compound	symmetry	method	remark	density [g cm⁻³]
RuIrZn6	No. 25	r2SCAN meta-GGA	elastically unstable	10.5